Simulation summary

Ge3Si8C (P3m1) by MACE-MPA-0 (machine-learned potential) => unit cell volume 232.7 Å³, number of formula units Z 1, volume per atom 19.39 Å³
AgNiCaSi2 (I-4m2, no. 119) by MS-B86bl => conventional cell volume 172.0 Å³, number of formula units Z 2, volume per atom 17.20 Å³
SnTiSe4 (Imm2, no. 44) by r2SCAN+rVV10 => volume of the unit cell (Z = 2) 301.7 Å³, volume per atom 25.14 Å³
trimagnesium diantimonide (P-3m1, no. 164) by PBEsol => conventional cell volume 129.1 Å³, number of atoms in the cell 5
ordered CdTe0.8Se0.2 (P3m1, no. 156) by r2SCAN+rVV10 => cell volume V 666.8 Å³, number of atoms in the cell 20
Al4Au3Ru (P4/mmm, no. 123) by PBEsol => unit-cell volume (Z = 1) 120.5 Å³, volume per atom 15.06 Å³
Al3Cu2 (P-3m1, no. 164) by HSE06 => cell volume V 74.00 Å³, number of atoms in the cell 5
Fe2LaSi (R3m, no. 160) by r2SCAN => unit cell volume (hexagonal axes, Z = 3) 229.4 Å³
InB3N4 (P-43m, no. 215) by PBE => cell volume V 65.32 Å³, number of atoms in the cell 8, volume per atom 8.164 Å³
BiAuLiCs (Ama2, no. 40) by LDA => unit cell volume 531.9 Å³, number of formula units Z 4
Cu5YO4 (P2/c, no. 13) by r2SCAN+rVV10 => unit-cell volume (Z = 2) 261.0 Å³, volume per atom 13.05 Å³
Li3PdCu3 (I4mm) by r2SCAN => unit-cell volume 182.1 Å³, number of formula units Z 2